DFT results

Compound	Symmetry	Method	Remark	Result
In₂SnO₅	C2/c	r2SCAN+rVV10	-	mass per unit volume 6.97 g cm⁻³; decomposition energy (negative if stable) 41 meV/atom; cohesive energy (E_coh) 4.76 eV/atom
RbMgPO4	Pnma	r2SCAN	-	mass per unit volume 2.95 g cm⁻³
CoCrO3	R-3	PBEsol	-	mass per unit volume 5.944 g cm⁻³; average nearest-neighbour interatomic distance 1.913 Å; lattice parameter along the a axis 4.861 Å; unit-cell edge length c 13.02 Å; mean distance d_avg of the 6 nearest atoms from the Cr site 1.958 Å
CrBe₈Sn₄Si₃P₁₆	I4̄	r2SCAN	-	mass per unit volume 3.34 g cm⁻³; decomposition energy (negative if stable) 60 meV/atom; cohesive energy (E_coh) 3.91 eV/atom
KCuIn₂Se₄	Cmcm	r2SCAN+rVV10	-	mass per unit volume 5.52 g cm⁻³; decomposition energy (negative if stable) 111 meV/atom; cohesive energy (E_coh) 3.36 eV/atom; N(EF) 0.25 per eV per atom
ScCoZn₃	P1̄	r2SCAN	-	mass per unit volume 6.65 g cm⁻³
Sc(AsF₆)F₂	P2₁2₁2₁	r2SCAN	-	mass per unit volume 3.09 g cm⁻³; decomposition energy (negative if stable) 0 meV/atom; cohesive energy (E_coh) 4.43 eV/atom
Sc₅Si₆	Cmmm	r2SCAN	-	mass per unit volume 3.34 g cm⁻³; decomposition energy (negative if stable) 29 meV/atom; cohesive energy (E_coh) 5.13 eV/atom; N(EF) 0.37 per eV per atom
Ni₃Pb₂Sn	P3̄m1	r2SCAN	-	mass per unit volume 9.81 g cm⁻³; decomposition energy (negative if stable) 105 meV/atom; cohesive energy (E_coh) 3.79 eV/atom; N(EF) 0.61 per eV per atom
beta-Rh₂As	-	r2SCAN	-	mass per unit volume 10.83 g cm⁻³; decomposition energy (negative if stable) 109 meV/atom; cohesive energy (E_coh) 5.00 eV/atom; N(EF) 0.67 per eV per atom
Sc7O8	Fm-3m	r2SCAN	-	mass per unit volume 4.28 g cm⁻³; decomposition energy (negative if stable) 84 meV/atom; cohesive energy (E_coh) 6.74 eV/atom; N(EF) 0.31 per eV per atom
Ba₂La₃As₂S₃	I4/mmm	r2SCAN	-	mass per unit volume 5.18 g cm⁻³; decomposition energy (negative if stable) 50 meV/atom; cohesive energy (E_coh) 5.21 eV/atom; N(EF) 0.22 per eV per atom
Ca₄IrPd	C2/c	r2SCAN	elastically unstable	mass per unit volume 4.66 g cm⁻³
Pt₃HgIn₂	P4/mmm	PBEsol	-	mass per unit volume 16.18 g cm⁻³; average nearest-neighbour interatomic distance 2.823 Å; lattice parameter along the a axis 3.054 Å; mean distance d_avg of the 12 nearest atoms from the Hg site 2.964 Å
L10 PdZn	P4/mmm	r2SCAN	-	mass per unit volume 10.25 g cm⁻³; decomposition energy (negative if stable) -69 meV/atom; cohesive energy (E_coh) 3.38 eV/atom; N(EF) 0.20 per eV per atom
Cs₂CdSe₂	Ibam	HSE06	-	mass per unit volume 4.524 g cm⁻³; average nearest-neighbour interatomic distance 3.096 Å; lattice parameter along the a axis 7.688 Å; lattice parameter b 14.54 Å; unit-cell edge length c 7.041 Å; mean separation ⟨d⟩ between selenium and its 2 closest neighbors 2.699 Å
Ti₂RuSi	P31m	r2SCAN	-	mass per unit volume 6.35 g cm⁻³; decomposition energy (negative if stable) 68 meV/atom; cohesive energy (E_coh) 5.87 eV/atom; N(EF) 0.38 per eV per atom
Zr₃TaC	Pm3̄m	r2SCAN	-	mass per unit volume 8.205 g cm⁻³; average nearest-neighbour interatomic distance 2.466 Å; lattice parameter along the a axis 4.554 Å; mean distance d_avg of the 2 nearest atoms from the Zr site 2.277 Å
BaAl₃Si	I4mm	r2SCAN	-	mass per unit volume 3.64 g cm⁻³; decomposition energy (negative if stable) 48 meV/atom; cohesive energy (E_coh) 3.77 eV/atom; N(EF) 0.31 per eV per atom
TiNbNi₂	Pm	r2SCAN	-	mass per unit volume 7.89 g cm⁻³; decomposition energy (negative if stable) 27 meV/atom; cohesive energy (E_coh) 5.41 eV/atom; N(EF) 0.85 per eV per atom
Si24O48(O2)	I-4m2	r2SCAN	-	mass per unit volume 1.81 g cm⁻³; decomposition energy (negative if stable) 15 meV/atom; cohesive energy (E_coh) 6.36 eV/atom
BaThRh2	Pmmn	r2SCAN	-	mass per unit volume 8.96 g cm⁻³; cohesive energy (E_coh) 5.34 eV/atom; N(EF) 0.427 per eV per atom
Ta₂NbVC₃	Cm	r2SCAN	-	mass per unit volume 10.76 g cm⁻³; average nearest-neighbour interatomic distance 2.107 Å; lattice parameter along the a axis 10.31 Å; lattice parameter b 3.112 Å; unit-cell edge length c 5.325 Å; β angle of the conventional unit cell 101.7 °
Gd₂SnO₅	Pbam	r2SCAN+rVV10	-	mass per unit volume 8.81 g cm⁻³; decomposition energy (negative if stable) 29 meV/atom; cohesive energy (E_coh) 6.42 eV/atom